Simulation summary

1. CH6N4O4 in P21/c, at 4 GPa: HSE06+D3 first-shell O bond distance (max.) 1.253 Å, volume strain εV -12.20 %